tetragonal Sr3Ag2 in P4/mbm, no. 127 / DFT (r2SCAN) / magnetic moment 0.00 μB per formula unit
Eu2O2(SO4) in C2/c / HSE06+D3 / magnetic moment 12.00 μB per formula unit
tetragonal HfTcSb in I4/mmm, no. 139 / DFT (r2SCAN) / magnetic moment 0.00 μB per formula unit
marcasite-type FeSe2 in Pnnm / HSE06+D3 / magnetic moment 0.00 μB per formula unit
rhombohedral RbCeS2 in R-3m, no. 166 / B3PW91 / magnetic moment 1.0 μB per formula unit
cubic RuNi2Ga in Fm-3m, no. 225 / LAK (remark: another spin order may be lower) / magnetic moment 2.71 μB per formula unit
orthorhombic SiAs2 / vdW-DF-cx / magnetic moment 0.00 μB per formula unit
monoclinic Al5Co2MnPtNi in Pm, no. 6 / DFT (r2SCAN) (remark: another spin order may be lower) / magnetic moment 3.20 μB per formula unit
MgZnSi2O6 in C2/c / DFT (PBE) / magnetic moment 0.00 μB per formula unit
orthorhombic TaOsGe in Pnma, no. 62 / DFT (PBE) / magnetic moment 0.00 μB per formula unit
rhombohedral Ga3PSe3 in R3m, no. 160 / r2SCAN+rVV10 / magnetic moment 0.00 μB per formula unit
hexagonal TaFe2 in P63/mmc, no. 194 / HSE06+D3 / magnetic moment 4.9 μB per formula unit
cubic Heusler Mn3Ga / r2SCAN-L / magnetic moment 0.01 μB per formula unit
Ti3TaC4 in I4/mmm / DFT (PBE) / magnetic moment 0.00 μB per formula unit
monoclinic MgGa2Se4 in Pc, no. 7 / r2SCAN+D3 / magnetic moment 0.00 μB per formula unit
orthorhombic Co6Sn5Al in Cmmm, no. 65 / DFT (PBEsol) (remark: another spin order may be lower) / magnetic moment 3.91 μB per formula unit